Q: What does r²SCAN with spin–orbit coupling give for Ca5Ga2As6 [Pbam, #55]?
A: The r2SCAN gap with SOC is 0.37 eV.

Q: What does r²SCAN shifted to the HSE06 gap give for ordered K0.5Na0.5VO3 [C2/c, #15]?
A: The direct absorption edge (α = 1 μm⁻¹) is 4.87 eV, the calculated E_onset − Eg is 0.01 eV, the direct absorption edge (α = 10 μm⁻¹) is 4.95 eV, the optical absorption coefficient for vertical transitions at a wavelength of 589 nm is 0.00 per μm and the ideal solar cell efficiency for a 0.5 μm thick absorber with direct absorption only is 0.0 %.

Task: estimate the r2SCAN result for LiV2O4 [Fd-3m, #227].
Answer: μ_0M_s 0.51 T and P(EF) 99 %

Task: estimate the r2SCAN result for Ti3NbIn2 [P-3m1].
Answer: dip position in the reflection spectrum 410 nm and reflectance R(λ_dip) 46 %

Task: estimate the r²SCAN+rVV10 result for the AuSn4(010)/MgH2(100) interface.
Answer: minimum interfacial distance 1.70 Å and dipole-induced potential shift at the interface 0.21 eV

Q: What does r²SCAN+rVV10 give for melt-quenched amorphous hafnium tantalum aluminum zirconium oxide (Ta/(Hf+Ta+Al+Zr) = 0.12, Al/(Hf+Ta+Al+Zr) = 0.1, Zr/(Hf+Ta+Al+Zr) = 0.07) (remark: a learned potential made the glass)?
A: The specific heat capacity in the harmonic approximation at 500 K is 0.351 J/(g K) and the specific heat capacity in the harmonic approximation at 600 K is 0.363 J/(g K).

Q: What does r2SCAN give for ZrNi2In5 [I4/mmm, #139]?
A: The unsigned quadrupole coupling constant (QCC) of Ni is 0.289 MHz and the highest-frequency Ni NQR line is 0.145 MHz.

Task: estimate the r2SCAN result for Y7B3 [P63mc, #186].
Answer: magnetic moment per atom 0.20 μB/atom

Task: estimate the r2SCAN result for the (100) surface plane of Ba2Sn [Pnma, #62] (outermost layer Ba, subsurface Ba, from the bulk band edges).
Answer: E_vac − E_CBM 1.63 eV

Q: What does r²SCAN+rVV10 give for Co substituting for Pt in LaPtCu4 [P-6m2] (1 in 6)?
A: The density of states within about 0.4 eV of the Fermi energy is 0.458 states/eV per atom.

Q: What does HSE06 with spin–orbit coupling give for CaSn4Te5 [Immm]?
A: The intrinsic c-axis conductivity per unit relaxation time (σc/τ) at T = 300 K is 0.00017 ×10¹⁸ per Ω m s, the intrinsic c-axis conductivity per unit relaxation time (σc/τ) at T = 600 K is 0.027 ×10¹⁸ per Ω m s and the intrinsic c-axis conductivity per unit relaxation time (σc/τ) at T = 900 K is 0.21 ×10¹⁸ per Ω m s.

Q: What does r²SCAN shifted to the HSE06 gap give for CuGaHfSe3 [Cmcm, #63]?
A: The RI (long-wavelength limit) is 3.35, the high-frequency dielectric constant is 11.2, the refractive index at 589 nm is 3.84, the long-wavelength birefringence is 0.237, the 589 nm birefringence is 0.495 and the direct absorption edge (α = 1 μm⁻¹) is 1.33 eV.